Simulation summary

HSE06+D3(BJ) predicts that TiMo3S6Te2 (P3m1) (on the lattice of ZrMo3S6Te2) has an average DOS within approximately ±0.4 eV of the Fermi level of 0.145 states/eV per atom and a maximum site-projected spin moment of 0.054 Bohr magnetons.
DFT (PBEsol) gives an Al-on-Ga substitution (AlGa) (site 2 of 3) in Ga₆Fe₆Sc (C2/m, No. 12) (on 1 of 12 sublattice sites) (remark: doubtful: it relaxed to a cell whose proportions differ from the given one's by over 8%) an average DOS within approximately ±0.4 eV of the Fermi level of 0.564 states/eV per atom, a spin polarization ratio near the Fermi energy of -24.03 %, a total magnetic moment per cell of 20.58 Bohr magnetons and a maximum site-projected spin moment of 1.866 Bohr magnetons.
LDA+U gives SmRh2 (Fd-3m) (remark: doubtful: the cells may be in different spin or electronic states, so their differences needn't come from the stated change) an average DOS within approximately ±0.4 eV of the Fermi level of 1.901 states/eV per atom, a spin polarization ratio near the Fermi energy of 64.12 % and a maximum site-projected spin moment of 5.569 Bohr magnetons.
OFR2 predicts that Sn₃Ta₂S₆Se₄ (P3m1, No. 156) (at 0.5 GPa) has an average DOS within approximately ±0.4 eV of the Fermi level of 0.276 states/eV per atom.
DFT (r2SCAN) gives Pb substituting for As (site 4 of 4) in Hf2Zr2Ni3As8 (P-4m2) (6.25% Pb) an average DOS within approximately ±0.4 eV of the Fermi level of 0.459 states/eV per atom.
DFT (r2SCAN) predicts that GaAl₃Mn₄Ge₄ (I4mm, No. 107) has an average DOS within approximately ±0.4 eV of the Fermi level of 0.360 states/eV per atom, a spin polarization ratio near the Fermi energy of 31.70 % and a maximum site-projected spin moment of 2.630 Bohr magnetons.
hybrid DFT (HSE06) gives Pd8AgZn2 (Immm) an average DOS within approximately ±0.4 eV of the Fermi level of 0.574 states/eV per atom.
r2SCAN+SOC predicts that a neutral Ag self-interstitial (Agᵢ) in CuAg₃Au₁₂ (P4/mmm, No. 123) (supercell of 32 atoms) has an average DOS within approximately ±0.4 eV of the Fermi level of 0.266 states/eV per atom.
optB88-vdW gives CuZrSiP (P4/nmm, No. 129) an average DOS within approximately ±0.4 eV of the Fermi level of 0.193 states/eV per atom.
hybrid DFT (HSE06) gives a Ge-on-O substitution (GeO) in copper monoxide (CuO) (P4₂/mmc, No. 131) (25% Ge doping) an average DOS within approximately ±0.4 eV of the Fermi level of 0.015 states/eV per atom.
DFT (r2SCAN) predicts that Co₆PtFe₂ (C2/m, No. 12) has an average DOS within approximately ±0.4 eV of the Fermi level of 0.778 states/eV per atom, a spin polarization ratio near the Fermi energy of -67.74 % and a maximum site-projected spin moment of 2.947 Bohr magnetons.
DFT (PBEsol) predicts that a Zn-on-Pd substitution (Zn_Pd) (next to 10 Pd and 2 V) in Pd₈V (I4/mmm, No. 139) (on 1 of 24 sublattice sites) has an average DOS within approximately ±0.4 eV of the Fermi level of 0.932 states/eV per atom.
DFT-LDA gives a S-on-N substitution (SN) (site 3 of 3) in AlB₃N₃As (Pm, No. 6) (on 1 of 12 sublattice sites) an average DOS within approximately ±0.4 eV of the Fermi level of 0.184 states/eV per atom.
DFT-LDA predicts that a neutral Sn vacancy (VSn) (site 1 of 5) in Sn₅AgAu₆ (Pm, No. 6) (supercell of 24 atoms) has an average DOS within approximately ±0.4 eV of the Fermi level of 0.368 states/eV per atom.
rVV10 gives a Br-on-S substitution (BrS) (site 4 of 6) in SnZrS₃Se (Cm, No. 8) (8.33% Br doping) an average DOS within approximately ±0.4 eV of the Fermi level of 0.208 states/eV per atom.
hybrid DFT (HSE06) gives ZnBa₂Si₃ (Fmmm, No. 69) an average DOS within approximately ±0.4 eV of the Fermi level of 0.352 states/eV per atom.
DFT (r2SCAN) predicts that Al₅NbTi₆ (P2/m, No. 10) (at 16 GPa) has an average DOS within approximately ±0.4 eV of the Fermi level of 0.687 states/eV per atom.
SCAN+rVV10 gives a neutral Ni-on-Ir antisite defect (NiIr) (next to 12 Ir) in NiIr₃ (P4/mmm, No. 123) (supercell of 32 atoms) an average DOS within approximately ±0.4 eV of the Fermi level of 1.051 states/eV per atom.
DFT (PBEsol) predicts that a Pb-on-Zr substitution (PbZr) in NbZrHf₂N₄ (P6̄m2, No. 187) (on 1 of 4 sublattice sites) has an average DOS within approximately ±0.4 eV of the Fermi level of 0.352 states/eV per atom.
r2SCAN+rVV10 predicts that Tl₂Cu₂CaBa₂O₈ (I4/mmm, No. 139) (at 16 GPa) has an average DOS within approximately ±0.4 eV of the Fermi level of 0.146 states/eV per atom.
DFT (PBEsol) predicts that Ti₆C₃N₂ (C2/m, No. 12) has an average DOS within approximately ±0.4 eV of the Fermi level of 0.351 states/eV per atom.
optB86b-vdW predicts that Ni₂FeMn₃ (P4/mmm, No. 123) has an average DOS within approximately ±0.4 eV of the Fermi level of 1.041 states/eV per atom, a spin polarization ratio near the Fermi energy of 11.64 % and a maximum site-projected spin moment of 3.358 Bohr magnetons.
DFT (PBEsol) predicts that a neutral Ge self-interstitial (Geᵢ) in Rh₆BaGe₄ (P6̄m2, No. 187) (supercell of 33 atoms) has an average DOS within approximately ±0.4 eV of the Fermi level of 0.403 states/eV per atom.
optB88-vdW gives a Hf-on-Zr substitution (HfZr) in Pt₂IrZr (P4/mmm, No. 123) (on 1 of 8 sublattice sites) an average DOS within approximately ±0.4 eV of the Fermi level of 0.547 states/eV per atom.
DFT (r2SCAN) gives Bi₄Cd₄Sr₃BaS₂ (Amm2, No. 38) (at 1.5 GPa) (remark: doubtful) an average DOS within approximately ±0.4 eV of the Fermi level of 0.294 states/eV per atom.
rev-vdW-DF2 gives GaPdRuZr (I4̄m2, No. 119) an average DOS within approximately ±0.4 eV of the Fermi level of 0.350 states/eV per atom.
r2SCAN+SOC predicts that Ir₆FeCr (Pmma, No. 51) (periodic 2/2 multilayer) (remark: not the ground state) has an average DOS within approximately ±0.4 eV of the Fermi level of 0.782 states/eV per atom, a maximum site-projected spin moment of 3.177 Bohr magnetons and a largest absolute orbital contribution to an atom's magnetic moment of 0.082 Bohr magnetons.
DFT (PBEsol) gives a Ge-on-Sn substitution (GeSn) in Sn₂Ru (I4/mcm, No. 140) (25% Ge doping) an average DOS within approximately ±0.4 eV of the Fermi level of 0.644 states/eV per atom.
DFT (PBEsol) gives PbGaMg₄ (Imma, No. 74) an average DOS within approximately ±0.4 eV of the Fermi level of 0.352 states/eV per atom and an energy per atom referenced to the P4/mmm atomic arrangement of -0.681 meV atom⁻¹.
optB88-vdW predicts that a neutral Ta vacancy (next to 6 Ru and 8 Ta) in Ta2Ru (Cmcm) (36-atom cell) has an average DOS within approximately ±0.4 eV of the Fermi level of 0.684 states/eV per atom.
DFT (r2SCAN) gives Bi substituting for Sn in Mg7InSn2 (I4/mmm) (10% Bi) an average DOS within approximately ±0.4 eV of the Fermi level of 0.242 states/eV per atom.
hybrid DFT (HSE06) predicts that Y₆SbP₂S₃ (P1̄, No. 2) has an average DOS within approximately ±0.4 eV of the Fermi level of 0.268 states/eV per atom.